Calculations on oxygen vacancy hopping in α-plumbous oxide (P4/nmm) (ion charge: -2, path: the easiest) with HSE06 on a learned potential's paths yield a migration barrier E_m of 0.41 eV.

With r2SCAN+rVV10, we obtain for Ba3AsP2 (P-62m) a B/G of 2.25, a speed of sound (longitudinal) of 3.77 km s⁻¹, a shear wave velocity of 1.99 km s⁻¹, an average speed of sound of 2.23 km s⁻¹, a θ_D of 205 K and an amorphous limit of the lattice thermal conductivity of 0.41 W/(m·K).

With r2SCAN shifted to the HSE06 gap + spin-orbit coupling, we obtain for CsLaTe2 (cesium lanthanum telluride) (R-3m) a zero-frequency electronic refractive index of 2.40, a clamped-ion dielectric permittivity ε(∞) of 5.74, an index of refraction at 589 nm of 2.69, a static electronic birefringence of 0.117, a Δn(589 nm) of 0.212 and a photon energy at which the direct absorption coefficient reaches 1 μm⁻¹ of 2.50 eV.

Calculations on TiRuAs (titanium ruthenium arsenide) (P-62m) with HSE06 (remark: without LO-TO splitting) yield a highest phonon wavenumber at q = 0 (without LO–TO splitting) of 306 cm-1.

With SOGGA, we obtain for pyrite-type germanium(IV) oxide a Γ-point frequency of the computational cell's topmost phonon branch of 689.8 cm-1.

With r2SCAN, we obtain for HfTaNiSi2 (hafnium tantalum nickel silicide) (C2/m) a Hf 5d PDOS per atom integrated over occupied states of 3.3, an E_F-referenced center of mass of the occupied Hf 5d partial DOS of -3.07 eV, a Ta 5d PDOS per atom integrated over occupied states of 4.2, an E_F-referenced center of mass of the occupied Ta 5d partial DOS of -2.56 eV, a Ni 3d PDOS per atom integrated over occupied states of 8.9 and an E_F-referenced center of mass of the occupied Ni 3d partial DOS of -2.72 eV.

With r2SCAN, we obtain for HfAuAl (F-43m) a NLO coefficient d_powder of 174 pm/V, a largest second-harmonic generation d coefficient for all-parallel polarisations of 238 pm/V, an index of refraction of 4.204 and a Miller coefficient of 0.038 pm/V.

Calculations on HfZr3Ti (Cmcm) with r2SCAN yield an elastic shear modulus of 43.5 GPa, an E of 114 GPa, a Poisson's ratio (μ) of 0.31, a crystallographic density D_x of 7.59 g cm⁻³, a bulk modulus (K) of 101 GPa and an elastic anisotropy index Aᵁ of 0.83.

With r2SCAN, we obtain for FrNb3O8 (francium niobium oxide) (Cmcm) a Bader partial charge averaged over Fr sites of 0.92 e, a Bader partial charge averaged over Nb sites of 2.82 e and a Bader partial charge averaged over O sites of -1.17 e.

Calculations on Swarts reagent (Pnma) with r2SCAN+rVV10 yield a Sb–F nearest-neighbor distance of 1.98 Å.

With r2SCAN, we obtain for Ba2FeBiO6 (barium iron bismuth oxide) (Fm-3m) (remark: not the ground state) a lattice parameter a of 8.292 Å and a crystallographic density D_x of 7.402 g cm⁻³.

With r2SCAN, we obtain for ZnSe2O5 (Pbcn) (at 600 K) a κ_L of 1.3 W/(m·K), a phonon thermal conductivity of the isotopically pure crystal of 1.3 W/(m·K), a κ_L at 100 nm grain size of 1.2 W/(m·K), a thermal diffusivity due to phonons of 0.45 mm²/s, a constant-volume heat capacity of 2.85 MJ/(m³ K) and an anharmonic linewidth/frequency (heat-capacity-weighted, %) of 7.8.

With r2SCAN, we obtain for Zn3Ti2O7 (zinc titanium oxide) (Cmc21) a pressure coefficient of the highest-frequency mode of 3.2 cm-1/GPa, a Gruneisen parameter of the highest phonon mode of 0.71 and a bulk modulus B of 169 GPa.

With r2SCAN, we obtain for Ba2Cu3O5 (barium copper oxide) (Immm) a u_rms(Ba) along a at 298 K of 0.083 Å, a r.m.s. amplitude of vibration of barium parallel to the b axis at 298 K of 0.084 Å, a √⟨u_c²⟩ of Ba at 298 K of 0.089 Å, a u_rms(Cu) along a at 298 K of 0.083 Å, a r.m.s. amplitude of vibration of copper parallel to the b axis at 298 K of 0.076 Å and a √⟨u_c²⟩ of Cu at 298 K of 0.089 Å.

Calculations on the Ti-V-W compound TiV5W6 (Immm) with r2SCAN yield an E_f of 0.0 eV/atom.

With r2SCAN+U, we obtain for NiP2TeO9 (Pnma) a b-axis hole mass m_h,b of 8.0 m_e and a hole effective mass along the c axis of 34 m_e.

Calculations on Cs2RbHfOF5 (I4mm) with r2SCAN yield a volume of 21 Å^3/atom.

With r2SCAN+rVV10, we obtain for TlTiS4 (thallium titanium sulfide) (P21/c) a calculated bandgap of 1.0 eV.

With r2SCAN, we obtain for the Sc-Ag compound ScAg3 (Pmmn) a temperature coefficient of resistivity at 300 K of 0.35 % per K, a resistivity ρ at T = 77 K of 2.2 micro-ohm cm, a 8 nm wire resistivity at 300 K along the best of three axes of 23 micro-ohm cm, an electronic mean free path λ at T = 300 K weighted by contribution to the current of 12 nm, a τ_Drude (300 K) of 19 fs and an electron thermal conductivity k_e at 300 K (WF law) of 59 W/(m·K).

Calculations on Ba2TlInBr5Cl (P1) (on the lattice of Sr2TlInBr5Cl) with PBEsol yield a calculated direct gap E_g,dir of 3.141 eV.

With r2SCAN, we obtain for C-type RhP3O9 (Cc) a volume of 12 Å^3/atom.

With r2SCAN+rVV10, we obtain for Sr6N2Te3 (R-3c) (at 300 K) a κ_L of 1.6 W/(m·K), a phonon thermal conductivity of the isotopically pure crystal of 1.6 W/(m·K), a κ_L at 100 nm grain size of 1.3 W/(m·K), a thermal diffusivity due to phonons of 1.2 mm²/s, a constant-volume heat capacity of 1.35 MJ/(m³ K) and an anharmonic linewidth/frequency (heat-capacity-weighted, %) of 2.6.

Calculations on BaCdO2 (barium cadmium oxide) (Pnma) with PBEsol, with HSE06's band energies yield a relative contribution of acoustic phonons to the resistivity for conduction electrons, to the nearest 5 per cent of 0.00 %, an electron momentum relaxation time of 25 fs, an electron mobility along the highest-mobility axis (full matrix elements) of 130 cm² V⁻¹ s⁻¹, a thermopower magnitude at an electron density of 10¹⁸ cm⁻³ from the same model of 300 μV K⁻¹, a HSE06 electron DOS effective mass of 0.33 m_e and an electron weighted mobility μ_w (mobility × DOS mass^(3/2)) of 25 cm² V⁻¹ s⁻¹.

Calculations on InPaV2O8 (I-4) with r2SCAN yield a Bader partial charge averaged over In sites of 2.06 e, a Bader partial charge averaged over Pa sites of 3.04 e, a Bader partial charge averaged over V sites of 2.15 e and a Bader partial charge averaged over O sites of -1.18 e.